First-principles data

Q: What does BLYP give for monoclinic CsTlIn2I4 (No. 10)?
A: The formation energy is -0.96 eV/atom.

Task: estimate the r2SCAN with HSE06 band edges result for a Si-on-Al substitution in trigonal ordered CuGa0.5Al0.5O2 (No. 164).
Answer: (1+/0) thermodynamic transition level above the valence band edge 2.80 eV and donor ionization energy (1+/0) 0.09 eV

Task: estimate the r2SCAN+rVV10 result for C6H6NO6P (P21).
Answer: bulk modulus divided by modulus of rigidity 2.32, longitudinal speed of sound 3.75 km/s, transverse sound velocity 1.96 km/s, average speed of sound 2.20 km/s, Debye temperature 307 K and κL,min 0.94 W/(m K)

Task: estimate the r²SCAN result for tetragonal TiMnPd14 (No. 123).
Answer: closest Ti–Pd contact distance 2.71 Å, minimum Pd–Pd interatomic distance 2.72 Å and closest Mn–Pd contact distance 2.74 Å